DFT results

With r2SCAN+rVV10, we obtain for P2₁/m ZrS₃ (001) with a P4/nmm SnO (001) overlayer a work of separation of 0.26 J/m², a shortest distance across of 3.77 Å and an interface dipole of -0.60 eV.

With r2SCAN+rVV10, we obtain for C2/m Lu2Si2O7(010) on C2/m Y2Si2O7(010), fit 2 a work of separation of 3.30 J/m², a shortest distance across of 2.18 Å and an interface dipole of 0.358 eV.

With r2SCAN+rVV10, we obtain for P6₃/mmc WS₂ (0001) with a Fd-3m Ag₂MoO₄ (111) overlayer a work of separation of 0.582 J/m², a shortest distance across of 2.35 Å and an interface dipole of 1.40 eV.

Calculations on P6₃mc BeO (10-10) with a C2/m Ni₃Sn₄ (100) overlayer with r2SCAN+rVV10 (remark: this method failed a lab check: work of separation) yield a work of separation of 0.659 J/m².

Calculations on P-3m1 MgCl₂ (0001) with a Fm-3m TiC (100) overlayer with r2SCAN+rVV10 (remark: this method failed a lab check: work of separation) yield a work of separation of 0.30 J/m².

Calculations on the fluorite-structured PbF₂ (111)–CuAu (101) interface with r2SCAN+rVV10 (remark: this method failed a lab check: a work of adhesion's change between two substrates) yield a work of separation of 0.63 J/m², a work of adhesion (at most twice the metal's surface energy) of 0.63 J/m² and a contact angle of 123 degrees.

With r2SCAN+rVV10, we obtain for I4/mmm Sr₂TiO₄ (110) with a P-3m1 HfTe₂ (0001) overlayer (remark: this method failed a lab check: work of separation) a work of separation of 0.35 J/m².

Calculations on Cmcm CaAg (001) with a P-3m1 NiTe₂ (0001) overlayer with r2SCAN+rVV10 yield a work of separation of 1.54 J/m², a shortest distance across of 2.73 Å and a contact potential of 1.48 eV.

With r2SCAN+rVV10, we obtain for Cmcm La3TaO7(110) on P-3m1 La2O3(0001) a work of separation of 1.24 J/m², a shortest distance across of 2.24 Å and an interface dipole of -1.20 eV.

Calculations on I4/mmm Bi₂O₂Se (103) with a R3m GeTe (11-20) overlayer with r2SCAN+rVV10 yield a work of separation of 0.559 J/m² and a shortest distance across of 1.92 Å.

Calculations on Fm-3m YSe (100) with a Pm-3m ZrRu (100) overlayer with r2SCAN+rVV10 yield a work of separation of 2.54 J/m², a shortest distance across of 2.49 Å and a contact potential of 1.31 eV.

With r2SCAN+rVV10, we obtain for Pnna BiNbO4(010) on Pbcn MgNb2O6(100) a work of separation of 2.08 J/m², a shortest distance across of 2.03 Å and an interface dipole of 0.147 eV.

Calculations on Fm-3m Ar (111) with a Fd-3m LaPt₂ (111) overlayer with r2SCAN+rVV10 (remark: this method failed a lab check: work of separation) yield a work of separation of 0.14 J/m².

With r2SCAN+rVV10, we obtain for I-4 Cu₂ZnSnSe₄ (100) with a Pnnm FeP₂ (101) overlayer a work of separation of 1.58 J/m², a shortest distance across of 2.26 Å and an interface dipole of 0.323 eV.

With r2SCAN+rVV10, we obtain for Cd(0001) on VB(111) (CrB structure) a work of separation of 1.93 J/m², a work of adhesion (at most twice the metal's surface energy) of 0.92 J/m², a contact angle of 0 degrees and a spacing of 2.17 Å.

With r2SCAN+rVV10, we obtain for P6₃/mmc YCuO₂ (11-22) with a P4₂/mnm GeO₂ (110) overlayer, fit 2 a work of separation of 1.72 J/m², a shortest distance across of 1.79 Å and an interface dipole of 1.36 eV.

Calculations on P4₂/mnm SnO₂ (110) with a P6₃/m Ca₅P₃O₁₂F (11-20) overlayer with r2SCAN+rVV10 yield a work of separation of 1.52 J/m², a shortest distance across of 2.03 Å and an interface dipole of -2.45 eV.

Calculations on R-3m Sr₃P₂O₈ (01-12) with a Fm-3m SrO (100) overlayer with r2SCAN+rVV10 yield a work of separation of 0.703 J/m², a shortest distance across of 2.43 Å and an interface dipole of -0.280 eV.

Calculations on Pnma NdRhO₃ (100) with a Fm-3m Au (111) overlayer with r2SCAN+rVV10 (remark: this method failed a lab check: work of separation) yield a work of separation of 1.30 J/m².

Calculations on P4₂/mnm TaO₂ (100) with a R-3m Bi (0001) overlayer with r2SCAN+rVV10 yield a work of separation of 0.29 J/m², a shortest distance across of 2.84 Å and a contact potential of -0.72 eV.

Calculations on P63/mmc Co(10-11) on R-3 MgTiO3(0001), fit 2 with r2SCAN+rVV10 (remark: this method failed a lab check: work of separation) yield a work of separation of 1.31 J/m².

With r2SCAN+rVV10, we obtain for Ru(0001) on AlF3(01−12) (rhombohedral trifluoride structure) (remark: this method failed a lab check: a work of adhesion's change between two substrates) a work of separation of 0.580 J/m², a work of adhesion (at most twice the metal's surface energy) of 0.579 J/m² and a contact angle of 145 degrees.

Calculations on Fm-3m GeTe (100) with a Fm-3m CaSe (100) overlayer with r2SCAN+rVV10 yield a work of separation of 0.669 J/m², a shortest distance across of 3.03 Å and an interface dipole of -0.858 eV.

Calculations on F-43m InP (100) with an I4₁/amd CaCrO₄ (101) overlayer with r2SCAN+rVV10 yield a work of separation of 0.730 J/m², a shortest distance across of 2.23 Å and an interface dipole of -1.24 eV.